First-principles data

Q: What does DFT-r2SCAN give for Sc2VAl3 (R-3m)?
A: The L* (CIELAB colour) is 79, the CIELAB a* is -3, the CIE 1976 b* coordinate is 2 and the C* is 3.

Q: What does DFT-r2SCAN give for FeMo3S4 (P-1)?
A: The Fe 3d orbital occupancy per atom is 6.4, the band center ε_3d − E_VBM of occupied Fe states is -3.50 eV, the Mo 4d orbital occupancy per atom is 5.2, the band center ε_4d − E_VBM of occupied Mo states is -2.70 eV, the S 3p orbital occupancy per atom is 4.6 and the band center ε_3p − E_VBM of occupied S states is -4.29 eV.

Task: estimate the DFT-r2SCAN result for NaBa4Bi3O12 (Im-3m).
Answer: E_hull 0.0 meV atom⁻¹, cohesive energy Ec 4.50 eV atom⁻¹, ρ_calc 7.37 g/cm^3 and spin-orbit-corrected formation energy per atom -1.924 eV atom⁻¹

Task: estimate the DFT-r2SCAN result for Na4Ag2AsP (Amm2).
Answer: effective hole mass parallel to a 0.35 mₑ, hole effective mass along the b axis 0.89 mₑ and c-axis hole effective mass 1.4 mₑ

Task: estimate the DFT-HSE06 result for Hf4Co2Ni2SiGe7 (Cm).
Answer: average DOS within approximately ±0.4 eV of the Fermi level 0.313 states/eV per atom and mixing enthalpy with respect to Pm Hf2CoNiSi4 and Pm Hf2CoNiGe4 7.746 meV atom⁻¹

Q: What does DFT-r2SCAN give for orthorhombic ZnGeN2 (remark: signs depend on the cell's orientation)?
A: The second-order nonlinear coefficient d33 is 4.58 pm/V, the second-order nonlinear coefficient d31 is -2.77 pm/V and the second-order nonlinear coefficient d32 is -2.74 pm/V.

Q: What does BEEF-vdW give for AgHg2GaTe4 (I-42m) (-2.4% biaxial strain in the (001) plane) (remark: without LO-TO splitting)?
A: The top zone-centre optical mode is 179 cm^-1.

Task: estimate the evGW0@r2SCAN result for KRbS (P4_2/mmc).
Answer: theoretical lowest direct bandgap 4.083 eV

Q: What does r2SCAN+rVV10 give for Pm-3m ScAl3(100) on Fm-3m CaTe(100)?
A: The shortest interatomic distance across the interface is 3.04 angstrom and the interface dipole potential is 0.67 eV.

Task: estimate the DFT-PBEsol result for Cu2In (Cmcm) (+1.5% biaxial strain in the (001) plane).
Answer: lowest zone-center optical phonon frequency (negative if imaginary) 73.61 cm^-1

Task: estimate the DFT-PBEsol result for Eu2Zn4Si3Ge (Amm2).
Answer: atomic volume 17.8 Å3/atom

Q: What does r2SCAN+U give for SrSnVF6 (P-31c) (remark: has imaginary modes)?
A: The most negative vibrational frequency of the lattice is -102 cm^-1, the maximum phonon wavenumber is 452 cm^-1 and the highest LO phonon frequency at Γ is 452 cm^-1.